Simulation summary

When LaCrAl5 (P4/mmm) is calculated with r2SCAN + SOC, the anisotropy constant K is 0.20 MJ/m³ and the E_MCA is 0.17 meV per magnetic atom.
We ran r2SCAN + SOC on V2Fe4Al3 (P-3m1) and found that its anisotropy constant K is 0.31 MJ/m³ and its E_MCA is 0.054 meV per magnetic atom.
When PdCrSbO6 (P42nm) is calculated with r2SCAN + SOC, the anisotropy constant K is -0.23 MJ/m³ and the E_MCA is -0.14 meV per magnetic atom.
We ran r2SCAN + SOC on C14H20MnN2O10 (P-1) and found that its anisotropy constant K is 0.0056 MJ/m³, its E_MCA is 0.014 meV per magnetic atom and its spin magnetization is 0.14 T.